| compound | symmetry | system | method | result |
|---|---|---|---|---|
| rock salt strontium polonide | - | - | r2SCAN + spin-orbit coupling | intrinsic Seebeck coefficient at 600 K with DOS scattering 231 μV/K; intrinsic Seebeck coefficient at 900 K with DOS scattering 117 μV/K |
| K4InNp3S8 | R-3m | - | r2SCAN+rVV10 | DOS(E_F) (with SOC) 0.24 per eV per atom |
| Br5CsIn4 | I4/m | - | LAK | electron effective mass 0.59 m0 |
| Cl5In2Ti | Cm | - | r2SCAN+U+rVV10 | magnitude of the Ti quadrupole coupling constant 31.1 MHz; highest nuclear quadrupole resonance frequency of titanium 6.22 MHz |
| AgLa2Sn2 (001) surface | C2/m | top layer La, then Sn | DFT (r2SCAN) | electron work function 3.1 eV |
| Al2NbRu3 | Cmmm | - | r2SCAN+SOC | electronic DOS in a window of about ±0.2 eV centered on the Fermi energy 0.316 states/eV per atom |
| Ga2GeNi5 | I4/mmm | - | DFT (r2SCAN) | density of states at the Fermi level 0.42 per eV per atom |
| monoclinic benzene (C6H6) | P21/c | - | HSE06+D3 | calculated lowest direct band-gap energy E_dir 5.463 eV |
| Cu2SiTe4 | P-42m | - | hybrid DFT (HSE06) | electronic DOS in a window of about ±0.4 eV centered on the Fermi energy 0.559 states/eV per atom |
| CaGeIn | C2/m | - | DFT (r2SCAN) | elastic constant C46 -10.5 GPa |
| AcCe2Na3S6 | C2/m | - | r2SCAN+rVV10 | distance between the nearest cerium and sulfur atoms 2.87 Å; distance between the nearest sodium and sulfur atoms 2.90 Å; distance between the nearest actinium and sulfur atoms 2.96 Å |
| PdPtSe2 | P-4m2 | - | DFT (r2SCAN) | CIELAB lightness L* 72; a* (CIELAB colour) 2; b* value 1; C* 2 |